Compound, Symmetry, Functional, Bulk resistivity times mean free path along the axis where the product is largest [×10⁻¹⁶ Ω m²]
PPdY, #194, r2SCAN meta-GGA, 35.0